DFT results

- HfBi2 (space group P4/nmm): PET-MAD-S 1.6 (machine-learned potential) conventional cell volume 162.4 Å³, number of atoms in the cell 6, volume per atom 27.07 Å³
- Mn3Co3Ni2 (space group Immm): DFT (PBEsol) cell volume V 174.1 Å³, number of formula units Z 2, volume per atom 10.88 Å³
- CuAsF5 (space group C2/c): r2SCAN+D3(BJ) (remark: not the ground state) unit cell volume (28 atoms) 369.4 Å³
- rock-salt CaO (space group Fm-3m): PBE+D3 cell volume (Z = 4) 110.9 Å³, volume per atom 13.87 Å³
- Sn3Zr2TiO9 (space group Amm2): SevenNet-0 (machine-learned potential) unit cell volume (Z = 2) 433.9 Å³, volume per atom 14.46 Å³
- HfZr3N2 (space group Amm2): DFT (PBEsol) cell volume 186.8 Å³, number of formula units Z 2
- BaMnIrO6 (space group P-31c): r2SCAN meta-GGA cell volume (18 atoms) 259.2 Å³, volume per atom 14.40 Å³
- monoclinic tungsten(VI) oxide (space group P21/c): SevenNet-0 (machine-learned potential) cell volume (32 atoms) 462.5 Å³